Q: What does r2SCAN+rVV10 give for Pt<sub>2</sub>CsS<sub>3</sub> (R-3m, No. 166)?
A: The energy above hull is 0.0 meV/atom, the cohesive energy is 4.53 eV/atom, the density is 6.80 g/cm³ and the formation energy with spin-orbit coupling is -0.806 eV/atom.

Q: What does MS0 give for Sn6Ge5Si (P3m1)?
A: The density of states within about 0.4 eV of the Fermi level is 0.162 states/eV per atom.

Q: What does Boltzmann equation in r2SCAN+rVV10 give for AgAlTeS (Cc)?
A: The share of the lattice thermal conductivity that is tunnelling between modes at 300 K by the Boltzmann equation in r2SCAN is 7.98 %, the ratio of the best direction's lattice thermal conductivity to the worst's at 300 K by the Boltzmann equation in r2SCAN is 1.48, the lattice thermal conductivity in its worst direction at 300 K by the Boltzmann equation in r2SCAN is 0.88 W/(m K), the mean width of the phonons, as a share of their frequency, at 300 K by the Boltzmann equation in r2SCAN is 3.32 % and the mean lattice thermal conductivity in r2SCAN with dispersion forces at 300 K is 1.07 W/(m K).

Q: What does r2SCAN give for PtNi<sub>3</sub>La<sub>2</sub>As<sub>4</sub> (P-4m2, No. 115)?
A: The permittivity at 633 nm (ε1) is 2.1 and the permittivity at 633 nm (ε2) is 15.